Calculated properties

Crystal  Symmetry  Theory  Result
B2 NiSi  Pm-3m  SCAN  volume of the conventional unit cell (Z = 1) 21.76 Å³
SiGe  P6_3/mmc  GFN1-xTB (tight binding)  volume of the conventional unit cell 74.32 Å³; number of atoms in the cell 4; volume per atom 18.58 Å³
ZnNbHfC  P-3m1  r2SCAN  volume of the conventional unit cell (8 atoms) 123.2 Å³
Li3Se4  C2  r2SCAN+rVV10  volume of the conventional unit cell 595.8 Å³; number of atoms in the cell 28
IrAsTe  P2_1/c  PET-OMAD-S (machine-learned potential)  volume of the conventional unit cell (Z = 4) 246.2 Å³
ZnGd2BaO5  Pnma  LDA  volume of the conventional unit cell (36 atoms) 486.7 Å³; volume per atom 13.52 Å³
AlIn3Se4  P1  PET-MAD-S 1.6+D3(BJ) (machine-learned potential)  volume of the conventional unit cell 224.2 Å³; number of formula units Z 1
AgCu3Cs4  Pmm2  r2SCAN  volume of the conventional unit cell (Z = 1) 317.9 Å³; volume per atom 39.74 Å³
FeLuB4  Cmmm  r2SCAN  volume of the conventional unit cell 219.4 Å³; number of atoms in the cell 24
PtPu  Cmcm  PBEsol  volume of the conventional unit cell 173.3 Å³; number of formula units Z 4
CuYBaSe3  Cmcm  r2SCAN  volume of the conventional unit cell (Z = 4) 622.8 Å³; volume per atom 25.95 Å³
Sn2Zn2Sr  C2/m  r2SCAN  volume of the conventional unit cell (Z = 2) 245.4 Å³
HfSi5C6  P3m1  GFN1-xTB (tight binding)  volume of the conventional unit cell 145.1 Å³; number of atoms in the cell 12
Cd3ZnTe4  P-43m  MACE-MPA-0 (machine-learned potential)  volume of the conventional unit cell 279.4 Å³; number of formula units Z 1
V2Ni12Si7  P-3  PBEsol  volume of the conventional unit cell 241.5 Å³; number of atoms in the cell 21
Mn3RaO6  Cmcm  r2SCAN  volume of the conventional unit cell 569.2 Å³; number of atoms in the cell 40
SnPb2Se3  Immm  LDA  volume of the conventional unit cell 319.2 Å³; number of atoms in the cell 12
spinel CdIn2Se4  Fd-3m  LDA  volume of the conventional unit cell (Z = 8) 1451 Å³
BiSbTe3  R3m  r2SCAN+D3(BJ)  volume of the conventional unit cell (hexagonal axes, Z = 3) 507.8 Å³
CdCs2F4  I4/mmm  r2SCAN  volume of the conventional unit cell (Z = 2) 295.7 Å³
wurtzite indium nitride  P6_3mc  optB88-vdW  volume of the conventional unit cell (Z = 2) 65.72 Å³
CdCa2O3  Immm  HSE06  volume of the conventional unit cell (12 atoms) 161.9 Å³
ScIn4N5  I4/m  PET-MAD-S 1.6 (machine-learned potential)  volume of the conventional unit cell 246.5 Å³; number of formula units Z 2
MgRhB  Pnma  r2SCAN  volume of the conventional unit cell 147.5 Å³; number of atoms in the cell 12
PbSrK2Ge2O7  P3  vdW-DF3-opt1  volume of the conventional unit cell 229.4 Å³; number of formula units Z 1; volume per atom 17.65 Å³
YbNa2Cl4  I4/mmm  HSE06  volume of the conventional unit cell 427.2 Å³; number of atoms in the cell 14
Cd2Nb2O7  Fd-3m  HSE06  volume of the conventional unit cell 1117 Å³; number of formula units Z 8
ZnCu3Ti  Cmcm  r2SCAN  volume of the conventional unit cell (20 atoms) 255.2 Å³
MgBe2Cl6  Fdd2  r2SCAN  volume of the conventional unit cell (72 atoms) 1796 Å³; volume per atom 24.94 Å³
B2 OsZr  -  PET-MAD-S 1.6 (machine-learned potential)  volume of the conventional unit cell (Z = 1) 35.04 Å³
MnTi3Hf2  R-3m  SCAN  volume of the conventional unit cell (hexagonal axes) 305.8 Å³; number of atoms in the cell 18; volume per atom 16.99 Å³
NdIr2  Fd-3m  B3LYP  volume of the conventional unit cell (24 atoms) 463.7 Å³